Calculated properties

orthorhombic As2 Rb2 Si1 (space group Ibam) / r2SCAN / largest eigenvalue of κ_lat (r2SCAN, phonon BTE, T = 300 K) 2.47 W m⁻¹ K⁻¹ / increase in κ_L from natural abundance to isotopically pure at 300 K in r2SCAN 0.8 %
tetragonal Al3 Cu1 Pd4 (space group P4/mmm) / r2SCAN / intraband plasma frequency 6.78 eV / root-mean-square Fermi velocity 8.82 ×10⁵ m/s / ρλ 9.85 ×10⁻¹⁶ Ω m² / minimum plasma energy ħω_p 6.46 eV / maximum plasma frequency 6.93 eV / product of resistivity and electron mean free path along the most favourable axis 9.20 ×10⁻¹⁶ Ω m²
orthorhombic Br3 K1 Mg1 (space group Pnma) / r2SCAN / total magnetic moment per atom 0.00 Bohr magnetons per atom
triclinic Au1 Ca1 F5 (space group P-1) / r2SCAN / high-frequency dielectric constant ε_∞ 2.27 / ionic dielectric constant ε_ion 4.16 / n 1.51 / linear birefringence 0.178 / optical reflectivity at photon energies below E_g 0.041 / electronic dipole polarizability 8.42 Å³ per formula unit
triclinic C11H15BO3 (space group P-1) / r2SCAN+rVV10 / V_zz at the B nucleus 2.95 ×10²¹ V/m² / electric field gradient asymmetry η at the boron nucleus 0.24 / modulus of the boron nuclear quadrupole coupling e²Qq/h 2.90 MHz / highest nuclear quadrupole resonance frequency of boron 1.46 MHz
monoclinic cobalt metaphosphate (space group C2/c) / r2SCAN+U / hole effective mass along the b axis 9.9 m0 / valence-band hole effective mass at an angle of 5° to c 15 m0
rhombohedral Ba2 Be2 O6 U1 (space group R-3m) / r2SCAN+U / magnitude of m_s(U) with SOC 1.59 Bohr magnetons / net spin magnetisation including spin-orbit coupling 1.92 μB per formula unit
cubic antiperovskite Ca3AuN, (110) facet, outermost layer half a layer of Ca, subsurface CaAuN / r2SCAN / work function Φ 2.68 eV